Simulation summary

Compound	Space group	Case	Theory	Remark	Tensile surface stress τ averaged over in-plane directions [N/m]
CsNS2O4F2	P21/c	(001) surface, ending in F over O	r2SCAN	-	0.1
epsilon-Cu3Sn(010)	Pmmn	top layer half a layer of CuSn, then 2 Cu	r2SCAN	-	0.8
tetragonal PtGaCrO6(100)	P4_2nm	top layer 3 O, then PtGaCr	r2SCAN	-	1.1
C2H3KS3	P21/c	(001) surface, ending in S over H	r2SCAN+rVV10	-	0.1
Sr2Zn4Ga3Sn	P-4m2	(112) surface, ending in Ga over Zn	r2SCAN	-	0.6
rhombohedral holmium oxyfluoride(0001)	R-3m	top layer F, then Ho	r2SCAN	4f levels left out	2.3
cubic Nd3Au3Bi4(110)	I-43d	top layer half a layer of Bi, then NdAu	r2SCAN+rVV10	4f levels left out	1.3
ErB2C2	P4/mbm	(101) surface, ending in half a plane of Er over BC	r2SCAN	-	1.6
tetragonal chromium dihydride(101)	I4/mmm	top layer H, then Cr	r2SCAN	-	2.6
monoclinic Ba8IrPtAu2(10-1)	P2/m	top layer 2 Ba, then 2 Ba and IrPtAu2	r2SCAN	-	0.2
cubic SrBi3(111)	Pm-3m	top layer SrBi3, then SrBi3	r2SCAN+rVV10	-	1.1
triclinic Cu5Cr2O10(100)	P-1	top layer Cu, then O	r2SCAN	-	0.2
perovskite-type PrRh3B(110)	-	top layer half a layer of Rh, then PrRhB	r2SCAN	-	1.8
tetragonal Ru4Al3B2(210)	P4/mmm	top layer half a layer of Al, then Ru	r2SCAN	-	1.9
CaMg2Ni9	R-3m	(10-11) surface, ending in half a plane of Ca over Ni	r2SCAN	-	1.5
Bi3IrO7	Cmcm	(110) surface, ending in half a plane of Bi over Bi	r2SCAN	-	0.4
triclinic AgPtF6(01-1)	P-1	top layer F, then F and 2 F	r2SCAN	-	0.6
tetragonal HoOs2Si2(001)	I4/mmm	top layer half a layer of Ho, then Si	r2SCAN	-	-0.6
tetragonal Ba2As(110)	I4/mmm	top layer half a layer of Ba, then BaAs	r2SCAN+rVV10	-	0.7
SrV(AsO4)2	C2/m	(001) surface, ending in half a plane of Sr over O	r2SCAN+U	-	-0.3
rutile-type iridium oxide(100)	-	top layer O, then Ir	r2SCAN	-	2.4
WFe2 Laves phase(10-10)	-	top layer half a layer of Fe, then 2 Fe and W2Fe	r2SCAN	-	3.8
apatite-type Ba5Mn3O12F(0001)	-	top layer half a layer of Ba, then 3 O	r2SCAN+U	-	0.2
cubic PdAl2(100)	Fm-3m	top layer half a layer of Pd, then 2 Al	r2SCAN	-	0.9